r2SCAN gives cubic Sr2TiSnO6 [Fm-3m, No. 225] a volume of the conventional unit cell of 508.5 Å³ and a number of atoms in the cell of 40.
revPBE gives chalcopyrite CuInS2 [I-42d] a volume of the conventional unit cell of 366.4 Å³, a number of atoms in the cell of 16 and a volume per atom of 22.90 Å³.
HISS gives GaAl3PAs3 [Pmm2] a volume of the conventional unit cell (8 atoms) of 175.8 Å³.
TPSS predicts that TiNbSi2 [Pmc21] has a volume of the conventional unit cell of 120.0 Å³, a number of formula units Z of 2 and a volume per atom of 14.99 Å³.
r2SCAN predicts that tetragonal YBiTe [P4/nmm, No. 129] has a volume of the conventional unit cell of 179.8 Å³ and a number of formula units Z of 2.
r2SCAN gives trigonal Nb4Pb2C3 [P-3m1, No. 164] a volume of the conventional unit cell (9 atoms) of 148.5 Å³ and a volume per atom of 16.50 Å³.
r2SCAN gives orthorhombic CuBSeS [Pna21, No. 33] a volume of the conventional unit cell of 246.7 Å³, a number of atoms in the cell of 16 and a volume per atom of 15.42 Å³.
PET-MAD-S 1.6+D3(BJ) (machine-learned potential) gives In5GaAs2Sb4 [C2] a volume of the conventional unit cell of 744.9 Å³ and a number of atoms in the cell of 24.
MACE-MPA-0 (machine-learned potential) gives hexagonal BaAl4O7 [P63/m, No. 176] a volume of the conventional unit cell of 287.2 Å³ and a number of atoms in the cell of 24.
LDA predicts that cubic CoInSb [F-43m, No. 216] has a volume of the conventional unit cell of 221.5 Å³ and a number of formula units Z of 4.
vdW-DF3-opt2 gives Tl2Ge7S8 [P21/c] a volume of the conventional unit cell (68 atoms) of 1532 Å³.
r2SCAN gives tetragonal PbZn3Te4 [I-42m, No. 121] a volume of the conventional unit cell (Z = 2) of 520.1 Å³ and a volume per atom of 32.51 Å³.
r2SCAN gives CoMo3S8 [P3m1] a volume of the conventional unit cell of 221.0 Å³ and a number of formula units Z of 1.
MACE-MPA-0 (machine-learned potential) predicts that monoclinic PbSnSe3 [C2, No. 5] has a volume of the conventional unit cell (10 atoms) of 321.8 Å³ and a volume per atom of 32.18 Å³.
MACE-MPA-0+D3(BJ) (machine-learned potential) gives tetragonal Na3VO4 [I-42m, No. 121] a volume of the conventional unit cell of 237.5 Å³ and a number of formula units Z of 2.
HSEsol predicts that Sc4Au6LiCu [I4mm] has a volume of the conventional unit cell of 415.2 Å³ and a number of formula units Z of 2.
r2SCAN predicts that orthorhombic CuTi19N20 [Imma, No. 74] has a volume of the conventional unit cell (160 atoms) of 1518 Å³.
PBE+D3(BJ) gives monoclinic VZrS4 [P2/m, No. 10] a volume of the conventional unit cell (6 atoms) of 113.0 Å³.
r2SCAN+U+rVV10 gives monoclinic Fe2O(SO4)2 [C2/m, No. 12] a volume of the conventional unit cell (Z = 4) of 597.0 Å³.
r2SCAN predicts that In8GaBi2 [C2/m] has a volume of the conventional unit cell (Z = 2) of 618.2 Å³ and a volume per atom of 28.10 Å³.
MACE-MPA-0 (machine-learned potential) predicts that tetragonal Hf5Fe4Ga [P4/mmm, No. 123] has a volume of the conventional unit cell of 160.6 Å³ and a number of formula units Z of 1.
r2SCAN predicts that triclinic HfAlC [P1, No. 1] has a volume of the conventional unit cell (72 atoms) of 1004 Å³ and a volume per atom of 13.95 Å³.
LDA predicts that WSiC2 [P3m1] has a volume of the conventional unit cell (4 atoms) of 45.30 Å³ and a volume per atom of 11.33 Å³.
PBE+D3(BJ) gives tetragonal ZnCl2 [P42/nmc, No. 137] a volume of the conventional unit cell of 143.1 Å³ and a number of formula units Z of 2.
HSE06 gives Ca2Cu2Te3 [R-3m] a volume of the conventional unit cell (hexagonal axes) of 557.3 Å³ and a number of formula units Z of 3.
r2SCAN+U+rVV10 gives monoclinic CrGe2F6 [C2/c, No. 15] a volume of the conventional unit cell (36 atoms) of 591.1 Å³ and a volume per atom of 16.42 Å³.
LDA predicts that orthorhombic W3MoO12 [Cmmm, No. 65] has a volume of the conventional unit cell of 434.0 Å³ and a number of formula units Z of 2.
MACE-MPA-0 (machine-learned potential) predicts that orthorhombic ordered ScCo2Mg0.5Zn0.5 [Amm2, No. 38] has a volume of the conventional unit cell of 223.6 Å³ and a number of atoms in the cell of 16.
vdW-DF3-opt2 predicts that La2Rh3Ge [R-3m] has a volume of the conventional unit cell (hexagonal axes) of 339.3 Å³ and a number of formula units Z of 3.
revTPSS gives tetragonal Cu2ZnI4 [P-42m, No. 111] a volume of the conventional unit cell (Z = 1) of 213.5 Å³.
r2SCAN+U predicts that cubic Cd3Co3Fe2O12 [Ia-3d, No. 230] has a volume of the conventional unit cell of 1845 Å³ and a number of formula units Z of 8.
r2SCAN gives monoclinic KBa2Mo2ReO12 [C2/c, No. 15] a volume of the conventional unit cell of 1207 Å³ and a number of atoms in the cell of 72.